| Compound | Space group | Theory | Remark | Net magnetic moment [μB per formula unit] |
|---|---|---|---|---|
| SrCaCrNbO6 | Pc | r2SCAN+U | - | 0.00 |
| Tl$_{4}$PbTe$_{3}$ | I4/mcm | r2SCAN+rVV10 | - | 0.00 |
| ThMnSi | P4/nmm | DFT (r2SCAN) | - | 0.00 |
| Eu2PbBi2 | Ibam | PBE+U | - | 0.00 |
| Fe7Co | I4/mmm | vdW-DF2 | - | 18.39 |
| Tutton's salt K$_{2}$Zn(SO$_{4}$)$_{2}$·6H$_{2}$O | - | r2SCAN+U+rVV10 | - | 0.00 |
| B1 silver monochloride | - | DFT (r2SCAN) | - | 0.00 |
| Zr$_{2}$CuSb$_{3}$ | P$\bar{4}$m2 | DFT (r2SCAN) | - | 0.00 |
| Mg4TcN5 | I-4 | hybrid DFT (HSE06) | - | 0.00 |
| Tl$_{2}$SiS$_{3}$ | P$\bar{1}$ | optB86b-vdW | - | 0.00 |
| Rb2ThTi2O7 | I4/mmm | DFT (r2SCAN) | - | 0.00 |
| VNbO4 | I-4m2 | DFT (r2SCAN) | another spin order may be lower | 1.97 |